First-principles data

| Crystal | Space group | Case | Theory | Drift velocity of electrons at 100 kV/cm [10⁷ cm/s] | Mean energy of electrons at 100 kV/cm [eV] | Mean velocity of electrons over their first 50 nm at 100 kV/cm [10⁷ cm/s] | Electron mobility along the field by Monte Carlo [cm²/(V s)] |
|---|---|---|---|---|---|---|---|
| CsYCd₂Te₄ | C2/m, no. 12 | bands: hse06, direction: fastest, kelvin: 300, field: 100, length: 50 | ensemble Monte Carlo (on r2SCAN's valleys corrected by HSE06) | 0.28 | 0.074 | 0.28 | 38 |